Computed values

Ti2CoPd (P4/mmm) by r²SCAN => plasma frequency 4.05 eV, rms Fermi velocity 3.10 ×10⁵ m/s, resistivity times mean free path 9.98 ×10⁻¹⁶ Ω m², lowest plasma frequency 2.44 eV, highest plasma frequency 4.64 eV, resistivity times mean free path along best axis 7.71 ×10⁻¹⁶ Ω m²
Ca3Au2Al7 (R-3m, rhombohedral) by r²SCAN => plasma frequency 4.66 eV, rms Fermi velocity 6.73 ×10⁵ m/s, resistivity times mean free path 16.2 ×10⁻¹⁶ Ω m², lowest plasma frequency 3.27 eV, highest plasma frequency 5.22 eV, resistivity times mean free path along best axis 13.1 ×10⁻¹⁶ Ω m²
Ce3Si2 (P4/mbm) by r²SCAN => plasma frequency 1.14 eV, rms Fermi velocity 1.06 ×10⁵ m/s, resistivity times mean free path 46.9 ×10⁻¹⁶ Ω m², lowest plasma frequency 0.98 eV, highest plasma frequency 1.40 eV, resistivity times mean free path along best axis 35.1 ×10⁻¹⁶ Ω m²
Y4CuGa (C2/c) by r²SCAN => plasma frequency 2.00 eV, rms Fermi velocity 2.36 ×10⁵ m/s, resistivity times mean free path 31.6 ×10⁻¹⁶ Ω m², lowest plasma frequency 1.40 eV, highest plasma frequency 2.84 eV, resistivity times mean free path along best axis 16.8 ×10⁻¹⁶ Ω m²
Sr2PtAuAl4 (Amm2, orthorhombic) by r²SCAN => plasma frequency 4.39 eV, rms Fermi velocity 6.20 ×10⁵ m/s, resistivity times mean free path 16.8 ×10⁻¹⁶ Ω m², lowest plasma frequency 3.61 eV, highest plasma frequency 4.99 eV, resistivity times mean free path along best axis 14.2 ×10⁻¹⁶ Ω m²
Ta2Fe3Ir (P63/mmc) by r²SCAN => plasma frequency 2.31 eV, rms Fermi velocity 1.90 ×10⁵ m/s, resistivity times mean free path 18.6 ×10⁻¹⁶ Ω m², lowest plasma frequency 2.30 eV, highest plasma frequency 2.33 eV, resistivity times mean free path along best axis 17.5 ×10⁻¹⁶ Ω m²
Rb2SrCu3F12 (C2/m, monoclinic) by r²SCAN => plasma frequency 1.16 eV, rms Fermi velocity 1.85 ×10⁵ m/s, resistivity times mean free path 82.0 ×10⁻¹⁶ Ω m², lowest plasma frequency 0.03 eV, highest plasma frequency 1.84 eV, resistivity times mean free path along best axis 38.7 ×10⁻¹⁶ Ω m²
HoCuSi (P6_3/mmc, hexagonal) by r²SCAN => plasma frequency 2.98 eV, rms Fermi velocity 4.00 ×10⁵ m/s, resistivity times mean free path 27.2 ×10⁻¹⁶ Ω m², lowest plasma frequency 2.11 eV, highest plasma frequency 3.33 eV, resistivity times mean free path along best axis 23.0 ×10⁻¹⁶ Ω m²
HI8 (P-1) by r2SCAN+rVV10 => plasma frequency 4.33 eV, rms Fermi velocity 11.0 ×10⁵ m/s, resistivity times mean free path 29.1 ×10⁻¹⁶ Ω m², lowest plasma frequency 0.26 eV, highest plasma frequency 7.49 eV, resistivity times mean free path along best axis 9.72 ×10⁻¹⁶ Ω m²
CoTi4Te8 (C2/m, monoclinic) by r2SCAN+rVV10 => plasma frequency 1.97 eV, rms Fermi velocity 2.82 ×10⁵ m/s, resistivity times mean free path 37.7 ×10⁻¹⁶ Ω m², lowest plasma frequency 1.39 eV, highest plasma frequency 2.36 eV, resistivity times mean free path along best axis 26.7 ×10⁻¹⁶ Ω m²
Ti4IrC2 (Cmcm) by r²SCAN => plasma frequency 2.44 eV, rms Fermi velocity 2.95 ×10⁵ m/s, resistivity times mean free path 26.9 ×10⁻¹⁶ Ω m², lowest plasma frequency 1.76 eV, highest plasma frequency 3.28 eV, resistivity times mean free path along best axis 16.9 ×10⁻¹⁶ Ω m²
La2HfPt4Ge3 (P-4m2, tetragonal) by r²SCAN => plasma frequency 2.99 eV, rms Fermi velocity 3.39 ×10⁵ m/s, resistivity times mean free path 20.7 ×10⁻¹⁶ Ω m², lowest plasma frequency 2.37 eV, highest plasma frequency 3.25 eV, resistivity times mean free path along best axis 17.7 ×10⁻¹⁶ Ω m²
Sr2MgAg2 (C2/m, monoclinic) by r²SCAN => plasma frequency 3.48 eV, rms Fermi velocity 5.07 ×10⁵ m/s, resistivity times mean free path 22.4 ×10⁻¹⁶ Ω m², lowest plasma frequency 3.25 eV, highest plasma frequency 3.71 eV, resistivity times mean free path along best axis 20.3 ×10⁻¹⁶ Ω m²
Y2IrCuGa4 (Amm2, orthorhombic) by r²SCAN => plasma frequency 3.73 eV, rms Fermi velocity 5.19 ×10⁵ m/s, resistivity times mean free path 19.7 ×10⁻¹⁶ Ω m², lowest plasma frequency 2.70 eV, highest plasma frequency 4.84 eV, resistivity times mean free path along best axis 12.0 ×10⁻¹⁶ Ω m²
Y5Ag4In (P4/mmm) by r²SCAN => plasma frequency 3.87 eV, rms Fermi velocity 4.53 ×10⁵ m/s, resistivity times mean free path 16.2 ×10⁻¹⁶ Ω m², lowest plasma frequency 3.36 eV, highest plasma frequency 4.11 eV, resistivity times mean free path along best axis 14.4 ×10⁻¹⁶ Ω m²
Ba2HgF8 (Immm, orthorhombic) by r²SCAN => plasma frequency 0.86 eV, rms Fermi velocity 0.75 ×10⁵ m/s, resistivity times mean free path 75.3 ×10⁻¹⁶ Ω m², lowest plasma frequency 0.12 eV, highest plasma frequency 1.47 eV, resistivity times mean free path along best axis 29.7 ×10⁻¹⁶ Ω m²
Sr2Ni5Ga4 (Fmmm, orthorhombic) by r²SCAN => plasma frequency 3.05 eV, rms Fermi velocity 3.31 ×10⁵ m/s, resistivity times mean free path 19.6 ×10⁻¹⁶ Ω m², lowest plasma frequency 2.11 eV, highest plasma frequency 4.07 eV, resistivity times mean free path along best axis 11.9 ×10⁻¹⁶ Ω m²
La3Bi2Sb (Immm, orthorhombic) by r2SCAN+rVV10 => plasma frequency 1.00 eV, rms Fermi velocity 4.17 ×10⁵ m/s, resistivity times mean free path 212 ×10⁻¹⁶ Ω m², lowest plasma frequency 0.99 eV, highest plasma frequency 1.01 eV, resistivity times mean free path along best axis 209 ×10⁻¹⁶ Ω m²
La6AsP3Se2 (C2/m, monoclinic) by r2SCAN+rVV10 => plasma frequency 3.58 eV, rms Fermi velocity 6.66 ×10⁵ m/s, resistivity times mean free path 26.2 ×10⁻¹⁶ Ω m², lowest plasma frequency 3.48 eV, highest plasma frequency 3.67 eV, resistivity times mean free path along best axis 25.1 ×10⁻¹⁶ Ω m²
Zr5Bi3S (P6_3/mcm, hexagonal) by r²SCAN => plasma frequency 2.74 eV, rms Fermi velocity 3.81 ×10⁵ m/s, resistivity times mean free path 26.4 ×10⁻¹⁶ Ω m², lowest plasma frequency 2.25 eV, highest plasma frequency 3.53 eV, resistivity times mean free path along best axis 16.4 ×10⁻¹⁶ Ω m²
La4RhSn (P2_1/m, monoclinic) by r²SCAN => plasma frequency 1.39 eV, rms Fermi velocity 1.94 ×10⁵ m/s, resistivity times mean free path 54.1 ×10⁻¹⁶ Ω m², lowest plasma frequency 1.27 eV, highest plasma frequency 1.55 eV, resistivity times mean free path along best axis 47.4 ×10⁻¹⁶ Ω m²
CoNiRh4 (C2/m) by r²SCAN => plasma frequency 3.23 eV, rms Fermi velocity 2.00 ×10⁵ m/s, resistivity times mean free path 10.8 ×10⁻¹⁶ Ω m², lowest plasma frequency 2.19 eV, highest plasma frequency 4.19 eV, resistivity times mean free path along best axis 6.95 ×10⁻¹⁶ Ω m²
NdHg2 (P6/mmm, hexagonal) by r²SCAN => plasma frequency 5.11 eV, rms Fermi velocity 6.13 ×10⁵ m/s, resistivity times mean free path 12.3 ×10⁻¹⁶ Ω m², lowest plasma frequency 4.46 eV, highest plasma frequency 6.21 eV, resistivity times mean free path along best axis 7.87 ×10⁻¹⁶ Ω m²
Pd3RhO6 (Cmmm, orthorhombic) by r²SCAN => plasma frequency 1.73 eV, rms Fermi velocity 2.08 ×10⁵ m/s, resistivity times mean free path 39.0 ×10⁻¹⁶ Ω m², lowest plasma frequency 1.22 eV, highest plasma frequency 2.21 eV, resistivity times mean free path along best axis 25.1 ×10⁻¹⁶ Ω m²